First-principles data

Calculations on monoclinic K3SrF5 in P21/m, No. 11 with DFT (r2SCAN) yield a unit cell volume of 1324 Å³ and a number of formula units Z of 8.